[r²SCAN] La2ZnTiO6 (lanthanum zinc titanate) (space group P2_1/c, No. 14): shear modulus μ = 73 GPa, E = 190 GPa
[r²SCAN] FeB2 (iron diboride) (space group Pmmn, No. 59): logarithmic derivative of the magnetic moment with respect to volume = 4.85, inverse volume compressibility = 274 GPa
[r2SCAN+U+rVV10] K2Fe2O(C2O4)2Cl2·4H2O (space group Fdd2, No. 43): convex hull distance ΔE_hull = 72 meV/atom, mass density = 2.31 g/cc
[r2SCAN+rVV10] InGeTe3 (space group R-3): mass density = 5.95 g/cc, decomposition energy ΔE_d (compound minus competing phases) = -26 meV/atom, cohesive energy = 3.11 eV atom⁻¹
[r2SCAN+SOC] AgIn(SeO4)2 (space group C2/m, No. 12) (remark: The undoped crystal's own electrons and holes change the coefficient by 10 μV/K or more up to 10¹⁸ per cm³ at 900 K, and the second set's often at heavier doping and lower temperature too. Those values hang on the gap, and on giving electrons and holes the same relaxation time. r2SCAN usually makes a gap too narrow. HSE06 gives these bands a gap of 2.76 eV; The holes are so heavy that they may hop rather than move in bands, which the calculation assumes): undoped electrical conductivity over relaxation time along the best-conducting direction at 900 K = 0.0028 ×10¹⁸ per Ω m s, undoped electrical conductivity over relaxation time along the second principal axis at 900 K = 0.0021 ×10¹⁸ per Ω m s, smallest eigenvalue of the σ/τ tensor at zero doping and 900 K = 0.0018 ×10¹⁸ per Ω m s
[r2SCAN+rVV10] Zr2TiSn2Se10 (space group P3m1, No. 156): E_f = -1.05 eV atom⁻¹
[r2SCAN with HSE06 band edges] HfGe2O6 (space group C2/c), Al on Hf's site: ZPL (e⁻ capture at q = 0) = 4.42 eV, lattice relaxation energy for electron capture by the 0 charge state = 1.41 eV, mean phonon energy ħω for electron capture at q = 0 = 63 meV, HR factor S, lower limit (e⁻ capture, charge state 0) = 22.3, classical electron capture barrier for charge state 0 = 1.60 eV, vertical emission energy for radiative electron capture by the 0 state = 3.01 eV
[r²SCAN] Ta5Mn4Ru (space group P4/mmm, No. 123): g(E_F) = 0.28 per eV per atom
[PBEsol] MoCo (013) (space group P2_1/m, No. 11): surface energy γ = 2.97 J/m^2
[r²SCAN] ZrTi2Ni (space group Cmcm, No. 63): magnetic moment per atom = 0.00 μ_B/atom
[r²SCAN] La4PtIn3 (space group Pmm2, No. 25) (remark: without LO-TO splitting): highest phonon wavenumber at q = 0 (without LO–TO splitting) = 146 1/cm
[r2SCAN+SOC] TlAs2O6 (space group P-31m, No. 162), positive charge carriers (holes): Seebeck coefficient at 900 K and a carrier concentration of 1e+18 cm⁻³ = 784 μV/K, Seebeck coefficient at 900 K and a carrier concentration of 1e+19 cm⁻³ = 587 μV/K, Seebeck coefficient at 900 K and a carrier concentration of 1e+20 cm⁻³ = 388 μV/K, Seebeck coefficient at 900 K and a carrier concentration of 1e+21 cm⁻³ = 188 μV/K